MgCd2Se2S (Cmc2_1, orthorhombic), F incorporated on the Se sublattice (FSe) by r2SCAN+rVV10 with HSE06 band edges (remark: further charges may be stable) → transition level above valence band (+1/-1) 1.95 eV, transition level below conduction band (+1/-1) 0.51 eV
RbTi2Br9 (P2/c, monoclinic), Br vacancy (VBr), site 4g at 0.29 0.4 0.45 by HSE06 hybrid DFT → transition level above valence band (+1/0) 1.61 eV, transition level below conduction band (+1/0) 1.08 eV
aluminum tetraoxycarbide (Cmc2_1, orthorhombic), C-on-O antisite defect (CO), site 4a at 0 0.2 0.84 by r2SCAN with HSE06 band edges → transition level above valence band (-1/-2) 4.57 eV, transition level below conduction band (-1/-2) 0.61 eV
melt-quenched amorphous Si3N4, C incorporated on the Si site (CSi), mean over sites by r2SCAN meta-GGA (remark: the same calculation in HSE06 failed its lab check in oxides; a learned potential made the glass) → transition level above valence band (+1/0) 0.04 eV, transition level above valence band (0/-1) 2.27 eV, transition level above valence band (-1/-2) 1.75 eV, transition level above valence band (0/-2) 2.01 eV
Ag2GaAlO4 (P-3m1, trigonal), Mg incorporated on the Al sublattice (MgAl) by r2SCAN with HSE06 band edges (remark: further charges may be stable) → transition level above valence band (0/-1) 0.36 eV, transition level below conduction band (0/-1) 2.06 eV
yttrium oxytelluride (I4/mmm, tetragonal), Y vacancy (VY) by HSE06 hybrid DFT → transition level above valence band (-2/-3) 0.52 eV, transition level below conduction band (-2/-3) 1.13 eV
zinc-blende BeS (F-43m), Cl on S's site by r2SCAN with HSE06 band edges → transition level above valence band (+1/0) 3.99 eV, transition level below conduction band (+1/0) 0.10 eV
Ta2Pd3Se8 (Pbam, orthorhombic), N incorporated on the Se sublattice (NSe), site 4g at 0.03 0.84 0 by HSE06 hybrid DFT → transition level above valence band (+1/-1) 0.46 eV, transition level below conduction band (+1/-1) 0.77 eV